Calculated properties

Task: estimate the r²SCAN result for a (1 1 0)-oriented surface of Ba9Ge4O (No. 87) (outermost layer Ba, subsurface Ge).
Answer: azimuthally averaged tensile surface stress 0.8 N/m

Task: estimate the r²SCAN result for Pd4PtAu (P4/mmm).
Answer: net spin moment 0.27 Bohr magnetons per atom

Q: What does HSE06 + spin-orbit coupling give for holes in Ag3MoO3F3 (R3)?
A: The Seebeck coefficient S at T = 600 K and doping concentration 1e+18 cm⁻³ is 773 μV K⁻¹, the Seebeck coefficient S at T = 600 K and doping concentration 1e+19 cm⁻³ is 575 μV K⁻¹, the Seebeck coefficient S at T = 600 K and doping concentration 1e+20 cm⁻³ is 377 μV K⁻¹ and the Seebeck coefficient S at T = 600 K and doping concentration 1e+21 cm⁻³ is 182 μV K⁻¹.

Q: What does r2SCAN+rVV10 with HSE06 band edges give for a CaFI/TiNBr van der Waals heterostructure?
A: The electron barrier from TiNBr into CaFI is 3.59 eV.

Q: What does r2SCAN+rVV10 give for C6H10N4O (No. 2)?
A: The N 2p orbital occupancy per atom is 3.6 and the band center ε_2p − E_VBM of occupied N states is -4.87 eV.

Q: What does DD-RSH-CAM give for C7H16F3NO3S (No. 2) (pressure: 2 GPa)?
A: The calculated minimum direct band gap is 11.62 eV.

Task: estimate the r2SCAN with HSE06 band edges result for a Sr monovacancy in SrCaZnP2 (No. 36) (at the chemical potential limit most favorable to the defect).
Answer: E_form at the VBM (q = +3) 3.18 eV, E_form at the VBM (q = +2) 2.91 eV, E_form at the VBM (q = +1) 3.76 eV, E_form at the VBM (q = 0) 2.89 eV and E_form at the VBM (q = -2) 3.28 eV

Q: What does r²SCAN give for ScHfGe4 (No. 38)?
A: The volume is 18.1 Å^3/atom.

Q: What does r2SCAN+rVV10 give for C8H10Li4O13 (No. 20)?
A: The energy above the ground-state hull is 118 meV/atom, the E_coh per atom is 4.84 eV/atom and the calculated density is 1.81 g/cc.

Task: estimate the r2SCAN + spin-orbit coupling result for MnPd3Cu2 (No. 164).
Answer: orbital moment μL of Cu for spins parallel to the c axis 0.003 μB and orbital magnetic moment of copper with spins along the a axis 0.002 μB

Task: estimate the r²SCAN result for Ti2MoRh (No. 123).
Answer: spectral position of the reflectivity minimum 740 nm and reflectivity at the dip 58 %

Task: estimate the r²SCAN result for Zr2Zn2In (No. 65).
Answer: shortest Zn–Zn distance 2.50 Å, nearest-neighbour Zn–In distance 2.75 Å and nearest-neighbour Zr–Zn distance 2.87 Å

Q: What does r2SCAN+U give for CaNi2Fe(PO4)3 (Imma)?
A: The heat capacity per unit mass at constant volume and 298 K is 0.633 kJ/(kg K).

Task: estimate the r2SCAN with HSE06 band edges result for substitutional Al on the Mg site in Mg6TiO8 (No. 225).
Answer: 300 K emission peak width (FWHM) for capture of a VBM hole by the 0 charge state 0.54 eV

Q: What does SevenNet-l3i5 (machine-learned potential) give for Ga3Al2N2As3 (No. 160)?
A: The minimum optical phonon frequency ω_min at the Γ point (imaginary modes negative) is 37.98 cm^-1.

Q: What does r2SCAN with HSE06 band edges give for an O monovacancy in Mg2ZnO3 (No. 36) (at (0, 0.33, 0.89), Wyckoff 4a) (remark: further charges may be stable)?
A: The N_unpaired (q = +2) is 0.00, the N_unpaired (q = +1) is 1 and the N_unpaired (q = 0) is 0.00.

Q: What does GGA-PBEsol give for La2ScSn2 (No. 71)?
A: The longitudinal sound speed in the polycrystalline material is 4.190 km/s, the S-wave velocity of the polycrystalline material is 2.412 km/s and the elastic Debye temperature θD is 258.2 K.

Q: What does HSE give for CaZnGe (No. 62)?
A: The calculated electronic band gap is 0.00 eV.

Q: What does r²SCAN give for Sr2AuRhO6 (C2/m) (remark: has imaginary modes; without LO-TO splitting)?
A: The highest phonon wavenumber at q = 0 (without LO–TO splitting) is 694 cm^-1.

Task: estimate the r2SCAN+rVV10 result for C10H4BrFO3 (No. 19).
Answer: energy above the ground-state hull 320 meV/atom, E_coh per atom 5.42 eV/atom and calculated density 2.09 g/cc

Q: What does r²SCAN give for AgGa (No. 62)?
A: The mean Bader basin volume V_Bader of Ag is 18.7 Å³ and the mean Bader basin volume V_Bader of Ga is 16.2 Å³.

Task: estimate the HSE result for NaTl2AgMo9Se11 (No. 9).
Answer: calculated electronic band gap 1.53 eV

Task: estimate the r2SCAN+U result for Sr2YMnO5 (Cmc21).
Answer: mean-field ordering temperature 105 K, Curie-Weiss temperature θCW -92 K, spin-wave bandwidth 14 meV and largest spin-wave velocity 6.9 km/s

Q: What does r²SCAN give for Tb6Ni2Ga (No. 71)?
A: The shear modulus is 23.5 GPa, the Young's modulus E is 62.3 GPa, the Poisson ratio (ν) is 0.33, the calculated density is 8.57 g/cc, the bulk modulus B is 59.6 GPa and the universal elastic anisotropy index is 0.13.